First-principles data

compound	symmetry	method	remark	result
thortveitite-type Sc2Ge2O7	C2/m, No. 12	r2SCAN	-	C46 14.0 GPa
Y3Pd2Pt	P21/m	r2SCAN	-	C11 142 GPa; C12 91.5 GPa; C13 67.9 GPa; C22 137 GPa; C23 83.8 GPa; C33 117 GPa
tetragonal Mg2GaSn3	P4/mmm, No. 123	r2SCAN	elastically unstable	C11 42.7 GPa; C12 55.5 GPa; C13 49.1 GPa; C33 64.3 GPa; C44 5.7 GPa; C66 23.1 GPa
monoclinic PtAu2Sn2Ge2	C2/m, No. 12	r2SCAN	-	C11 146 GPa; C12 60.4 GPa; C13 65.3 GPa; C22 135 GPa; C23 84.8 GPa; C33 141 GPa